Computed values

We ran r²SCAN on rhombohedral Zr$_2$NbB$_6$ (space group R$\bar{3}$m, rhombohedral) (remark: doubtful: it includes the strain energy of another functional's geometry) and found that its energy relative to the composition-weighted average of ZrB$_2$ and NbB$_2$ in their P6/mmm forms is -2.180 meV atom⁻¹.